Simulation summary

r2SCAN+SOC gives Co4NiPtGa6 [I4/mmm] (at 5 GPa) a mean atomic volume of 12 Å3/atom.

DD-r2SCANH with spin-orbit coupling gives Ga4BaO7 [P63/m, #176] a calculated Eg of 6.3 eV.